compound  symmetry  case  functional  remark  result  expt.
ScSbSe$_3$  No. 11  -  HSE06+SOC  -  intrinsic carrier conc. (T = 600 K) 1.8e+15 per cm³; intrinsic carrier conc. (T = 900 K) 1e+17 per cm³  -
HgCd$_3$S$_2$Te$_2$  No. 160  -  Stillinger-Weber (force field)  without LO-TO splitting  highest Γ-point phonon frequency 349 cm^-1  -
CdSnSbAs  Cc  -  r2SCAN+rVV10  -  bulk modulus B 51 GPa  -
ZrCdI$_6$  No. 162  -  r2SCAN+rVV10  -  principal EFG component V$_{zz}$ at the Cd site -1.24 ×10²¹ V/m²; cadmium electric field gradient (EFG) asymmetry parameter 0.00; principal EFG component V$_{zz}$ at the Zr site 1.22 ×10²¹ V/m²; zirconium electric field gradient (EFG) asymmetry parameter 0.00; magnitude of the Zr quadrupole coupling constant 5.19 MHz; Zr NQR frequency ν$_{NQR}$ (highest line) 1.56 MHz  -
CoTa$_2$  No. 140  -  r2SCAN+SOC  -  computed E$_{gap}$ 0.0 eV  band gap 0 eV (C16, a metal, no gap)
MgTa2Ru3  P4/mmm  -  r²SCAN  -  Ta 5d orbital occupancy per atom 3.7; Ta 5d-band center vs. E$_F$ (occupied states) -3.80 eV; Ru 4d orbital occupancy per atom 7.4; Ru 4d-band center vs. E$_F$ (occupied states) -3.19 eV  -
IrFe$_7$  No. 139  -  r²SCAN  -  density of states at the Fermi energy including spin-orbit interaction 0.59 per eV per atom; cohesive energy with SOC 4.92 eV atom⁻¹  -
VB$_2$O$_4$  No. 4  -  r2SCAN+U  -  computed E$_g$^dir 3.15 eV  -
1L-PtSTe/1L-HfSSe  -  -  r2SCAN+rVV10  -  binding energy per unit area 14.6 meV/Å²; interlayer spacing 3.66 Å; interface dipole (ID) -0.180 eV  -
Mg$_2$GeS$_4$  No. 121  600 K  r²SCAN  -  κ$_{ph}$ ∥ a 2.8 W/m·K; b-direction phonon thermal conductivity k$_{ph}$ 2.8 W/m·K; lattice thermal conductivity κ$_l$ in the c direction 3.8 W/m·K  -
Pt$_{12}$Mn$_3$Ti  No. 123  -  r²SCAN  -  single-crystal elastic constant C11 329 GPa; single-crystal elastic constant C12 187 GPa; single-crystal elastic constant C13 186 GPa; single-crystal elastic constant C33 327 GPa; single-crystal elastic constant C44 119 GPa; single-crystal elastic constant C66 120 GPa  -
cubic YSe(100) on rhombohedral RbTmO$_2$(10-11), fit 2  -  -  r2SCAN+rVV10  this method failed a lab check: work of separation  work per unit area to separate the interface into two free surfaces 0.457 J m⁻²  -